DFT results

## barium lanthanum sulfide BaLaS2 (R-3m), (10-17) facet
r²SCAN results
work function: 2.41 eV

## Zr5AlSn3 (P63/mcm), (0001) surface, ending in Zr2Al over Zr3Sn3
r²SCAN results
work function: 3.27 eV

## molybdenum aluminum antimonide MoAlSb, slab cut parallel to the (100) plane, about 9 Å thick
GGA-PBEsol results
work function: 4.43 eV

## titanium molybdenum carbide Ti2MoC3 (P63/mmc), (10-12) facet
r²SCAN results
work function: 4.66 eV

## intermetallic CaMgAg5 (100) (I-4m2), 10.6 Å film
r²SCAN results
work function: 3.97 eV

## Cu3Au-type NaPb3 (100), top layer 2 Pb, then NaPb
r²SCAN results
work function: 4.15 eV

## Zr2PdH2 (I4/mmm), (001) surface, ending in Pd over Zr
r²SCAN results
work function: 4.31 eV

## ordered Sn0.2Ge0.8 (110) (I41/a)
r2SCAN+rVV10 results
work function: 4.52 eV

## lanthanum tin oxide La3SnO3 (C2/m), (001) facet, top layer Sn, then La
r²SCAN results
work function: 4.20 eV

## Mg2Rh5GeB2 (100) (P4/mbm), top layer Rh, then Mg
r²SCAN results
work function: 3.97 eV

## intermetallic Ti2Mn2FeAl (130) (Cmcm)
r²SCAN results
work function: 3.88 eV

## Mg6InGa5 (C2/m), (010) surface, 19.3 Å film
r2SCAN+D3(BJ) results
work function: 3.81 eV